Calculated properties

Formula	Space group	Case	Method	Result
Ti₂Nb₂SeS	No. 74	-	LDA	calculated E_g 0.00 eV
Y₃InS₆	No. 36	-0.75% [100] uniaxial strain	HSE06	lattice parameter along the a axis 10.60 Å; length of lattice vector b 13.39 Å; unit-cell edge length c 6.584 Å; ρ_calc 4.077 g cm⁻³; average nearest-neighbor distance 2.571 Å; shortest S–X distance (X in the first shell) 2.422 Å